compound, symmetry, functional, DOS(EF) [per eV per atom]
Mg2PtZn, No. 63, r2SCAN, 0.34